First-principles data

BaSnO₃/PbSn₀.₂₅Zr₀.₇₅O₃ heterojunction (substrate: BaSnO₃(001))
functional: a dielectric-dependent hybrid with spin–orbit coupling
valence band offset of BaSnO3 with respect to PbSn0.25Zr0.75O3: -1.18 eV
calculated bandgap of BaSnO₃: 3.03 eV
calculated bandgap of PbSn0.25Zr0.75O3: 3.49 eV

Zr₂Ni₃RhSi₄ (P-4m2, #115)
functional: r²SCAN
distance between the nearest nickel and silicon atoms: 2.21 Å
distance between the nearest rhodium and silicon atoms: 2.34 Å
distance between the nearest zirconium and nickel atoms: 2.94 Å

TaRhIr (P63/mmc)
functional: r²SCAN
compression modulus: 297 GPa

MnFeAlSi (Pmmm, #47)
functional: r²SCAN
reflectance (λ = 450 nm): 49 %
reflectance (λ = 550 nm): 51 %
reflectance (λ = 633 nm): 51 %
reflectance (λ = 650 nm): 51 %

Lu₂CuO₄ (I4/mmm, #139)
functional: r2SCAN and HSE06
static εr: 28.8

D019 Mn₃Ge, -1.2% biaxial strain in the (11-20) plane
functional: r2SCAN+rVV10
calculated Eg: 0.00 eV
measured: unstrained Mn3Ge (phase not stated): band gap = 0 eV (a metal, no gap)

Hf₂N₂S (Immm, #71)
functional: Boltzmann equation in r2SCAN+rVV10
coherence fraction κC/(κP + κC) at 300 K from r2SCAN BTE calculations: 0.75 %
max/min LTC anisotropy at 300 K (DFT-r2SCAN + BTE): 2.32
lowest principal lattice thermal conductivity at 300 K from the phonon Boltzmann equation with r2SCAN force constants: 8.41 W/(m K)
mean relative phonon linewidth at 300 K (BTE, r2SCAN): 1.61 %
average lattice thermal conductivity at 300 K from the Boltzmann transport equation with r2SCAN: 15.31 W/(m K)

Sr2Ga (C2/m)
functional: r2SCAN+rVV10
calculated density: 3.44 g cm⁻³
E_compound − E_competing phases: 8 meV per atom
cohesive energy per atom: 2.64 eV atom⁻¹
N(EF): 0.50 per eV per atom

FeTh₂S₅ (C2/c, #15)
functional: r²SCAN
square root of the per-axis mean-square displacement (MSD) of Fe at 298 K: 0.106 Å
square root of the per-axis mean-square displacement (MSD) of Th at 298 K: 0.082 Å
square root of the per-axis mean-square displacement (MSD) of S at 298 K: 0.090 Å

CaRhO₃ (P2₁/m, #11)
functional: r²SCAN
mean Bader effective charge QB of Ca: 1.59 e
mean Bader effective charge QB of Rh: 1.57 e
mean Bader effective charge QB of O: -1.05 e

Ca4PtGa3 (Pmm2)
functional: r²SCAN
abs. cross section per particle volume (small sphere in water, 400–700 nm): 28 μm²/μm³
abs. cross section per particle volume (small sphere in water, 700–1350 nm): 7.1 μm²/μm³

Na2Li2TiS4 (I-42m)
functional: r²SCAN
energy above the convex hull: 24 meV per atom
cohesive energy per atom: 3.91 eV atom⁻¹
calculated density: 1.79 g cm⁻³

AgZn₅ (Cmmm, #65)
functional: r²SCAN
DOS near EF (about ±0.2 eV): 0.275 states/eV per atom

Si-Ca-Al-O-N glass (cation ratio Si:Ca:Al = 60:33:7, N/(N+O) = 0.08)
functional: r2SCAN with HSE06's shift
remark: a learned potential made the glass
calculated Tauc-plot optical bandgap: 6.012 eV
refractive index at a wavelength of 633 nm: 1.626

beta-O, +2% biaxial strain in the (0001) plane, other dimensions held
functional: HSE06+D3
net spin moment: 1.00 μB/atom

Zr₂Se₃ (P2₁/m, #11)
functional: HSE
calculated direct gap Eg^dir: 0.40 eV
calculated fundamental gap including spin–orbit effects: 0.09 eV
calculated minimum vertical band gap in the presence of SOC: 0.41 eV

Hf₂TaSi₂ (100) surface (P4/mbm, #127), 10.2 Å film
functional: HSE
workfunction: 3.95 eV

SrNiRhGe₂ (P4/nmm, #129)
functional: r²SCAN
unscreened Drude ħω_p: 4.05 eV
smallest principal value of unscreened ħω_p: 3.27 eV
lowest plasmon energy: 14.35 eV
Q_LSP (−ε′/ε″) at 633 nm: 0.35
solar absorptance of an opaque sample: 41 %
daylight transmission at 10 nm thickness: 35 %

RbAg₃CdC₆N₆ (P312, #149), neutral Li interstitial, 34-atom cell, from the pure elements
functional: rev-vdW-DF2
remark: doubtful: it includes the strain energy of another functional's geometry
defect formation enthalpy ΔHf: -0.28 eV

Pb₃MnBr₈ (C222, #21)
functional: r2SCAN+U+rVV10
θCW: -1.1 K

SrTiO glass (atomic ratio Sr:Ti:O = 20:20:60), Cu interstitial, mean over sites
functional: HSE
remark: this method failed its lab check; a learned potential made the glass
(+2/+3) thermodynamic transition level above the valence band edge: 0.55 eV
(+2/+3) thermodynamic transition level below the conduction band edge: 4.25 eV
(+1/+2) thermodynamic transition level above the valence band edge: 2.03 eV
(+1/+2) thermodynamic transition level below the conduction band edge: 2.77 eV

GeAsSe (001)/HfO₂ (010) (Pbca) heterojunction, coincidence cell 2
functional: r2SCAN+rVV10 with HSE06 band edges
valence band offset of GeAsSe with respect to HfO₂: 1.57 eV
conduction band offset of GeAsSe with respect to HfO₂: -2.16 eV

LaTi₇O₁₆ (Immm, #71)
functional: r2SCANh
maximum local magnetic moment: 0.42 μ_B
saturation magnetization: 0.00 T
magnetic energy difference ΔE = E_other − EFM (lowest-energy other order): -40 meV per magnetic atom

K₃NdSm₂Se₆ (C2/m, #12)
functional: r2SCAN+rVV10
m*_DOS (electrons): 1.3 m_0
CB effective density of states at 300 K: 3.8e+19 cm^-3
energy separation to the next conduction band: 0.37 eV
effective mass of a hole (m*h): 0.72 m_0
mdh*: 1.4 m_0
hole effective density of states (Nv) at 300 K: 4e+19 cm^-3

Bi2Te3-type In₂Te₃
functional: r2SCAN+rVV10
shear modulus μ: 17 GPa
modulus of elasticity in tension: 43 GPa

BaYSe₂F (P4/mmm, #123)
functional: r2SCAN with spin–orbit coupling
carrier concentration n = p in the undoped material at 900 K: 2.1e+14 cm^-3

Hf₄SbAs₂P (P-6m2, #187), Ag-on-Sb substitution, 1 in 4
functional: HSE
energy of substitution: 2.25 eV

K3NiPd2O6 (C2/m)
functional: r2SCAN+U
net spin moment: 0.25 μB/atom

Hf₃ZrC₂Se₂ (P3m1, #156)
functional: r²SCAN
width of the hyperbolic region: 0.00 eV
interband ε2 averaged over 800–2500 nm: 30

SrLaS2F (P4/nmm)
functional: r²SCAN
remark: without LO-TO splitting
maximum zone-center phonon frequency (no LO-TO splitting): 375 cm⁻¹

KAu4In2 (I4/mcm)
functional: r²SCAN
elastic constant C11: 87.5 GPa
elastic constant C12: 43.9 GPa
elastic constant C13: 66.2 GPa
elastic constant C33: 171 GPa
elastic constant C44: 19.9 GPa
elastic constant C66: 19.9 GPa

W₇Se₁₀S₁₂ (P1, #1)
functional: HSE
calculated Eg: 1.89 eV